DFT results

FeSn4 (No. 124) / PBEsol+DMFT (remark: doubtful: the k-mesh, or the interpolation on it, may be too coarse) / electronic specific-heat coefficient γ: 6.720 mJ/(mol K²)
CoPt4Ni2Cu (P4mm) / PBEsol+DMFT / electronic specific-heat coefficient γ: 69.240 mJ/(mol K²)
WMo5Pt2 (P-4m2) / PBEsol+DMFT / electronic specific-heat coefficient γ: 21.808 mJ/(mol K²)
Fe4SnC2Se (P-6m2), on the lattice of V4SnC2Se / PBEsol+DMFT / electronic specific-heat coefficient γ: 105.20 mJ/(mol K²)
Ta4TiCrFe2 (No. 123), on the lattice of Ta4TiNbFe2 / PBEsol+DMFT / electronic specific-heat coefficient γ: 20.592 mJ/(mol K²)
SrNi2In2 (001) (No. 12), 9.6 Å film / PBEsol+DMFT / electronic specific-heat coefficient γ: 12.060 mJ/(mol K²)
ZrTi2N3 (I4/mmm), -2.25% uniaxial strain along [110] / PBEsol+DMFT / electronic specific-heat coefficient γ: 6.420 mJ/(mol K²)
Hf5ZrVSb2 (No. 38) / PBEsol+DMFT / electronic specific-heat coefficient γ: 17.685 mJ/(mol K²)
RuPt2Au (11-20) (No. 166), 4.1 Å film / PBEsol+DMFT / electronic specific-heat coefficient γ: 18.556 mJ/(mol K²)
La4NiPdN4 (No. 65), +2.4% biaxial strain in the (001) plane / PBEsol+DMFT / electronic specific-heat coefficient γ: 0.40 mJ/(mol K²)
GeTiSe3 (No. 148), at 1.5 GPa / PBEsol+DMFT / electronic specific-heat coefficient γ: 10.340 mJ/(mol K²)
Ti6PdPt (No. 200) / PBEsol+DMFT / electronic specific-heat coefficient γ: 35.104 mJ/(mol K²)
NbSTe (No. 216), on the lattice of PtSTe / PBEsol+DMFT / electronic specific-heat coefficient γ: 10.296 mJ/(mol K²)
Co5Ga4Al (P4/mmm), (101) surface, 8.3 Å film / PBEsol+DMFT / electronic specific-heat coefficient γ: 45.80 mJ/(mol K²)
TiAu2 (No. 139), -1.5% biaxial strain in the (110) plane / PBEsol+DMFT / electronic specific-heat coefficient γ: 5.841 mJ/(mol K²)
YNiCuZn (R3m) / PBEsol+DMFT / electronic specific-heat coefficient γ: 5.976 mJ/(mol K²)
FeIr2 (No. 12) / PBEsol+DMFT (remark: not the ground state) / electronic specific-heat coefficient γ: 17.736 mJ/(mol K²)
CoGaGe (100) (No. 129), 11.8 Å film / PBEsol+DMFT / electronic specific-heat coefficient γ: 4.968 mJ/(mol K²)
cubic perovskite CaNbO3 (No. 221) / PBEsol+DMFT / electronic specific-heat coefficient γ: 4.055 mJ/(mol K²)
CrCo4 (No. 87) / PBEsol+DMFT / electronic specific-heat coefficient γ: 57.80 mJ/(mol K²)
V3Mn4Si (No. 166), -1% uniaxial strain along [1-100] / PBEsol+DMFT / electronic specific-heat coefficient γ: 26.808 mJ/(mol K²)
Sc2CoIn8 (P4/mmm) / PBEsol+DMFT / electronic specific-heat coefficient γ: 14.05 mJ/(mol K²)
Hf3Ru2Cu (No. 123) / PBEsol+DMFT / electronic specific-heat coefficient γ: 6.714 mJ/(mol K²)
TiTaAl (P63/mmc) / PBEsol+DMFT / electronic specific-heat coefficient γ: 3.201 mJ/(mol K²)
Nb2B3 (No. 63) / PBEsol+DMFT / electronic specific-heat coefficient γ: 3.425 mJ/(mol K²)
CuO2F (No. 20), -3% biaxial strain in the (001) plane, other dimensions held / PBEsol+DMFT / electronic specific-heat coefficient γ: 2.348 mJ/(mol K²)
MgVN2 (10-10) (No. 166), 5.8 Å film / PBEsol+DMFT / electronic specific-heat coefficient γ: 11.168 mJ/(mol K²)
Co3NiS8 (C2/m) / PBEsol+DMFT / electronic specific-heat coefficient γ: 17.93 mJ/(mol K²)
NbVFe (No. 59), 2 + 2 superlattice / PBEsol+DMFT / electronic specific-heat coefficient γ: 6.090 mJ/(mol K²)
VW3 (Fm-3m) / PBEsol+DMFT / electronic specific-heat coefficient γ: 4.184 mJ/(mol K²)
NbRh (P4/mmm), (101) surface, 6.8 Å film / PBEsol+DMFT / electronic specific-heat coefficient γ: 6.816 mJ/(mol K²)
Pd3Co2AgIn2 (No. 160) / PBEsol+DMFT / electronic specific-heat coefficient γ: 13.456 mJ/(mol K²)